Calculated properties

Within r2SCAN, LaYRhZn [F-43m] is found to have an ε_2 at 0.5 eV excluding the intraband (Drude) term of 98, an ε_2 at 0.75 eV excluding the intraband (Drude) term of 52, an ε_2 at 1 eV excluding the intraband (Drude) term of 23, an ε_2 at 1.25 eV excluding the intraband (Drude) term of 15, an ε_2 at 1.5 eV excluding the intraband (Drude) term of 11 and an ε_2 at 2 eV excluding the intraband (Drude) term of 8.5.
Within r2SCAN, PtAlSn [F-43m] is found to have an ε_2 at 0.5 eV excluding the intraband (Drude) term of 36, an ε_2 at 0.75 eV excluding the intraband (Drude) term of 10, an ε_2 at 1 eV excluding the intraband (Drude) term of 4.9, an ε_2 at 1.25 eV excluding the intraband (Drude) term of 3.5, an ε_2 at 1.5 eV excluding the intraband (Drude) term of 3.7 and an ε_2 at 2 eV excluding the intraband (Drude) term of 4.0.
Within r²SCAN+rVV10, Pt3Bi4 [C2/m] is found to have an ε_2 at 3 eV excluding the intraband (Drude) term of 12 and an ε_2 at 5 eV excluding the intraband (Drude) term of 6.8.
NaMg4Pd5 [P4/mmm] was studied in r2SCAN, where its ε_2 at 3 eV excluding the intraband (Drude) term equals 6.4 and its ε_2 at 5 eV excluding the intraband (Drude) term equals 3.7.
Within r²SCAN+rVV10, PtAgBi6 [R-3] is found to have an ε_2 at 3 eV excluding the intraband (Drude) term of 13 and an ε_2 at 5 eV excluding the intraband (Drude) term of 4.8.
Within r2SCAN, TaVB [Pnma] is found to have an ε_2 at 0.5 eV excluding the intraband (Drude) term of 72, an ε_2 at 0.75 eV excluding the intraband (Drude) term of 51, an ε_2 at 1 eV excluding the intraband (Drude) term of 35, an ε_2 at 1.25 eV excluding the intraband (Drude) term of 29, an ε_2 at 1.5 eV excluding the intraband (Drude) term of 27 and an ε_2 at 2 eV excluding the intraband (Drude) term of 23.
CaLaCu10 [Pmmm] was studied in r2SCAN, where its ε_2 at 3 eV excluding the intraband (Drude) term equals 9.4 and its ε_2 at 5 eV excluding the intraband (Drude) term equals 5.9.
CoCuP [P4/nmm] was studied in r2SCAN, where its ε_2 at 3 eV excluding the intraband (Drude) term equals 9.6 and its ε_2 at 5 eV excluding the intraband (Drude) term equals 6.5.
YPtSi [P-6m2] was studied in r2SCAN, where its ε_2 at 3 eV excluding the intraband (Drude) term equals 3.5 and its ε_2 at 5 eV excluding the intraband (Drude) term equals 9.0.
Within r2SCAN, VPdCu [P4/nmm] is found to have an ε_2 at 0.5 eV excluding the intraband (Drude) term of 80, an ε_2 at 0.75 eV excluding the intraband (Drude) term of 58, an ε_2 at 1 eV excluding the intraband (Drude) term of 40, an ε_2 at 1.25 eV excluding the intraband (Drude) term of 35, an ε_2 at 1.5 eV excluding the intraband (Drude) term of 31 and an ε_2 at 2 eV excluding the intraband (Drude) term of 30.
Ni4Zn [R-3m] was studied in r2SCAN, where its ε_2 at 3 eV excluding the intraband (Drude) term equals 9.9 and its ε_2 at 5 eV excluding the intraband (Drude) term equals 7.9.
Y5Mg4Ru [P4/mmm] was studied in r2SCAN, where its ε_2 at 0.5 eV excluding the intraband (Drude) term equals 55, its ε_2 at 0.75 eV excluding the intraband (Drude) term equals 34, its ε_2 at 1 eV excluding the intraband (Drude) term equals 24, its ε_2 at 1.25 eV excluding the intraband (Drude) term equals 20, its ε_2 at 1.5 eV excluding the intraband (Drude) term equals 18 and its ε_2 at 2 eV excluding the intraband (Drude) term equals 15.